Formula & Symmetry & Functional & Field gradient Vzz (Sc) [×10²¹ V/m²] & Field gradient's asymmetry (Sc) & Quadrupole coupling size (Sc) [MHz] & Highest NQR line (Sc) [MHz] & Field gradient Vzz (Zr) [×10²¹ V/m²] & Field gradient's asymmetry (Zr) \\
\hline
FeScZr & C2/m & DFT (r2SCAN) & -1.50 & 0.18 & 7.97 & 1.70 & 3.94 & 0.88 \\